Simulation summary

We ran DFT (r2SCAN) on MgHgTe$_2$ [#122] (at 3 gigapascals) and found that its lowest optical phonon at the zone centre (negative if imaginary) is 16.81 cm⁻¹, its mean electronic relative permittivity is 7.532 and its long-wavelength refractive index (mean over directions) is 2.744.

When MnCo$_2$In [#225] is calculated with DFT (r2SCAN) (remark: doubtful), the orbital moment of the most magnetic element is 0.011 μB.

When a film of Ag(111) [Fm$\bar{3}$m] on BAs(111)A [F$\bar{4}$3m], fit 3 is calculated with r2SCAN+rVV10 with HSE06 band edges (remark: this method failed a lab check: a barrier's change between two metals on one substrate), the electron barrier is 1.26 eV and the hole barrier is 0.494 eV.

We ran DFT (r2SCAN) on Ba2LuO3(O2) [Pmn21] and found that its computed least direct gap is 0.51 eV.

We ran r2SCAN+U on Rb$_3$MoF$_7$ [#8] and found that its computed band gap is 3.93 eV.

We ran r2SCAN+U on Mg$_6$ZnVO$_8$ [#123] (at T = 300 K) and found that its median free path (heat carriers) is 140 nm, its median speed (heat carriers) is 5.1 km/s and its median lifetime (heat carriers) is 31 ps.

When Li$_4$Yb(BO$_3$)$_2$ [#58] is calculated with DFT (r2SCAN), the absorption of a small sphere in water (400 to 700 nm) is 5.7 μm²/μm³ and the absorption of a small sphere in water (700 to 1350 nm) is 2.4 μm²/μm³.

We ran HSE06@PBE on Zn6SSe2Te3 [Pm] (-1.5% biaxial strain in the (001) plane) and found that its computed band gap is 1.85 eV.